DFT results

Crystal	Symmetry	Functional	Volume of the conventional unit cell (Z = 1) [Å³]
Al3B5P5As3	P3m1	DFT (PBEsol)	246.2